r2SCAN meta-GGA gives SiO2(amorphous)/HfO2(largely crystalline) with a layer of 75% Al–25% Ce mixed oxide (remark: a learned potential made the glass) a threshold voltage shift of -0.021 V, an added thickness of 2.214 Å and an excess energy per cation over the crystalline oxide of 0.453 eV.